crystalline MoTaN2 on amorphous ZrO2 with 2 O/nm² between them | r2SCAN (remark: a learned potential made the glass) | work function of the parted electrode 4.748 eV | unrelaxed work of separation 3.845 J/m²
trigonal Hf1 S5 Se1 Ta2 [No. 156] | rVV10 | volume 21.3 Å³ per atom
monoclinic Ag6 Pd1 Y2 [No. 12] | r2SCAN | states at the Fermi level 0.38 per eV per atom
trigonal ordered Cd0.2Zn0.8S [No. 156] | r2SCAN (remark: without LO-TO splitting) | highest zone-center phonon 348 cm⁻¹
orthorhombic Al1 Ba1 Ga1 Sr1 [No. 38] | r2SCAN | mean Bader basin volume (Ba) 34.0 Å³ | mean Bader basin volume (Sr) 25.3 Å³ | mean Bader basin volume (Ga) 43.2 Å³ | mean Bader basin volume (Al) 37.3 Å³
orthorhombic Co1 Mo1 Ta1 [No. 74], 1/1 superlattice | r2SCAN | formation energy 0.04 eV per atom
tetragonal Pt1 Rh3 Si4 Y2 [No. 115] | r2SCAN | states at the Fermi level per eV per atom of its element (Y 4d) 0.55 | states at the Fermi level per eV per atom of its element (Rh 4d) 0.34 | states at the Fermi level per eV per atom of its element (Pt 5d) 0.20 | states at the Fermi level per eV per atom of its element (Si 3p) 0.28
P3121 BeF2(10-11) on Fm-3m Mg2Sn(110) | r2SCAN+rVV10 | work of separation 0.888 J/m² | shortest distance across 2.00 Å | interface dipole 1.02 eV
titanium ditelluride (0001) [P-3m1]/MgAl2Se4(0001) [R-3m] | r2SCAN+rVV10 with HSE06 band edges (remark: this method failed a lab check: a barrier's change between two metals on one substrate) | electron barrier 1.50 eV | hole barrier 0.458 eV
monoclinic C3 Cr1 W1 Y2 [No. 8] | r2SCAN | states at the Fermi level per eV per atom of its element (Y 4d) 0.39 | states at the Fermi level per eV per atom of its element (W 5d) 0.55 | states at the Fermi level per eV per atom of its element (Cr 3d) 1.13 | states at the Fermi level per eV per atom of its element (C 2p) 0.12
triclinic Bi1 O7 Y3 [No. 2], Mg substituting for Y, atomic position 2i: 0.46, 0.99, 0.25 | r2SCAN with HSE06 band edges | zero phonon line (electron capture at charge 0) 2.03 eV | relaxation energy (electron capture at charge 0) 1.09 eV | mean phonon energy (electron capture at charge 0) 51 meV | lower bound on the Huang Rhys factor (electron capture at charge 0) 21.5 | classical barrier to nonradiative capture (electron capture at charge 0) 0.20 eV | emission peak if radiative (electron capture at charge 0) 0.94 eV
tetragonal Cl4 Pa1 [No. 88] | r2SCAN+rVV10 | distance to the next valence band of its spin 0.00 eV | distance to the valence top of the other spin 2.12 eV
Zn2SnSb2 [I4cm] | r2SCAN+rVV10 | nearest neighbours (Zn–Sb) 2.60 Å | nearest neighbours (Sn–Sb) 3.16 Å
cubic F3 Rh1 [No. 227] | r2SCAN | formation energy -1.78 eV per atom; vs expt.: F3 Rh1 (R-3c): formation enthalpy = -143.6 kcal/mol (298 K)
trigonal Bi1 S2 Y3 [No. 164] | r2SCAN | field gradient Vzz (Bi) 3.64 ×10²¹ V/m² | field gradient's asymmetry (Bi) 0.00 | quadrupole coupling size (Bi) 37.1 MHz | highest NQR line (Bi) 6.19 MHz | field gradient Vzz (S) -1.27 ×10²¹ V/m² | field gradient's asymmetry (S) 0.00
Ca2Zn2I [P63/mmc] | r2SCAN+rVV10 | interband ε2 (3 eV) 4.5 | interband ε2 (5 eV) 3.4